First-principles data

- BaSrGe2 [Pmc21]: PET-MAD-S 1.6 (machine-learned potential) volume of the unit cell 247.9 Å³, number of formula units Z 2
- AlAs [Pbca, No. 61]: r2SCAN meta-GGA conventional cell volume (Z = 16) 747.2 Å³